First-principles data

r²SCAN run on CsTcF6 (R-3m) finished: on-site magnetic moment m_Tc = 1.09 μ_B, on-site magnetic moment m_F = 0.06 μ_B
r²SCAN run on V3Cr2Pd (P4/mmm) finished: on-site magnetic moment m_Cr = -1.68 μ_B, on-site magnetic moment m_Pd = 0.11 μ_B
r²SCAN+U run on CH3CeO7S (P41) finished: on-site magnetic moment m_Ce = 0.95 μ_B
r²SCAN run on NiPu2O8 (C2/m) finished: on-site magnetic moment m_Ni = 1.53 μ_B, on-site magnetic moment m_Pu = 1.12 μ_B
r²SCAN+rVV10 run on Tl6PaCl12 (R-3) finished: on-site magnetic moment m_Tl = 0.04 μ_B